Q: What does r²SCAN give for Ni–Mo–B metallic glass (50 at.% Ni, 17 at.% Mo and 33 at.% B) (remark: a learned potential made the glass; not converged)?
A: The Seebeck coefficient at 300 K is 2.1 μV K⁻¹.

Task: estimate the r²SCAN result for TaSi metallic glass (atomic ratio Ta:Si = 80:20) (remark: a learned potential made the glass; not converged).
Answer: Seebeck coefficient at 300 K 0.5 μV K⁻¹

Task: estimate the r²SCAN result for a-WIrB (atomic ratio W:Ir:B = 50:10:40) (remark: a learned potential made the glass; not converged).
Answer: Seebeck coefficient at 300 K 2.4 μV K⁻¹